Formula	Symmetry	Functional	Remark	Result
chromium tantalum oxide (CrTaO4)	I4_1md, tetragonal	GGA-PBEsol	-	volume of the conventional unit cell 257.8 Å³; number of atoms in the cell 24
Mn-Ni-Sn compound Mn3Ni24Sn5	Pm-3m, cubic	r2SCAN meta-GGA	-	volume of the conventional unit cell 387.2 Å³; number of atoms in the cell 32; volume per atom 12.10 Å³
KBrO3	R3m	r2SCAN meta-GGA	-	volume of the conventional unit cell (hexagonal axes, Z = 3) 253.7 Å³
β-SiC	-	PET-OMAD-S (machine-learned potential)	-	volume of the conventional unit cell (8 atoms) 82.76 Å³
TaSn	P213	LAK	-	volume of the conventional unit cell (Z = 4) 165.4 Å³; volume per atom 20.68 Å³
BaHgGeS4	Ama2	r²SCAN+rVV10	-	volume of the conventional unit cell (28 atoms) 741.4 Å³
Yb-Ga-Pb compound Yb2Ga3Pb3	Pmmm, orthorhombic	r2SCAN meta-GGA	-	volume of the conventional unit cell (8 atoms) 190.9 Å³; volume per atom 23.86 Å³
Sr4GaON3	Pbca, orthorhombic	r2SCAN meta-GGA	-	volume of the conventional unit cell (72 atoms) 1275 Å³
Sc-Ti-Ir-Ga compound ScTiIrGa	P4mm, tetragonal	HSE06 hybrid DFT	-	volume of the conventional unit cell 66.05 Å³; number of formula units Z 1
Cd2Zn4STe4Se	Cm, monoclinic	Stillinger-Weber (force field)	-	volume of the conventional unit cell (Z = 2) 662.9 Å³
zirconium indium nitride (Zr2InN)	R-3m, rhombohedral	r2SCAN meta-GGA	-	volume of the conventional unit cell (hexagonal axes) 209.7 Å³; number of formula units Z 3; volume per atom 17.48 Å³
MgBe2O3	Cc	HSE06 hybrid DFT	-	volume of the conventional unit cell (24 atoms) 197.8 Å³
protactinium cobalt carbide (PaCoC)	P4_2/mmc, tetragonal	r2SCAN meta-GGA	-	volume of the conventional unit cell 90.78 Å³; number of atoms in the cell 6
lithium osmium palladium oxide (Li3Os3PdO8)	R-3m, rhombohedral	GGA-PBEsol	-	volume of the conventional unit cell (hexagonal axes, Z = 3) 459.6 Å³
ordered CdSe0.25S0.75	R3m, rhombohedral	r²SCAN+rVV10	-	volume of the conventional unit cell (hexagonal axes) 620.2 Å³; number of atoms in the cell 24; volume per atom 25.84 Å³
VTiCN	R-3m, rhombohedral	SevenNet-l3i5 (machine-learned potential)	-	volume of the conventional unit cell (hexagonal axes) 222.6 Å³; number of atoms in the cell 24
A15 V3Ir	Pm-3n	optB86b-vdW	-	volume of the conventional unit cell 107.4 Å³; number of formula units Z 2
Cu-Co compound Cu5Co7	P3m1, trigonal	MACE-MPA-0 (machine-learned potential)	-	volume of the conventional unit cell 136.1 Å³; number of formula units Z 1
Se	C2, monoclinic	PBEsol+D3(BJ)	doubtful: it relaxed to a cell whose proportions differ from the given one's by over 8%	volume of the conventional unit cell (6 atoms) 133.6 Å³
ordered Si0.1Ge0.9	Cm, monoclinic	MACE-MPA-0 (machine-learned potential)	-	volume of the conventional unit cell 460.0 Å³; number of atoms in the cell 20
Zn4SSeTe2	Cm, monoclinic	HSE06 hybrid DFT	-	volume of the conventional unit cell 402.9 Å³; number of formula units Z 2
copper gallium chloride (CuGaCl4)	P-42c, tetragonal	rev-vdW-DF2	-	volume of the conventional unit cell 290.8 Å³; number of atoms in the cell 12; volume per atom 24.23 Å³
SmRh3C	Pm-3m	PET-OMat-S (machine-learned potential)	-	volume of the conventional unit cell (5 atoms) 74.34 Å³; volume per atom 14.87 Å³
inverse perovskite LiBaF3	-	BLYP	-	volume of the conventional unit cell 67.85 Å³; number of atoms in the cell 5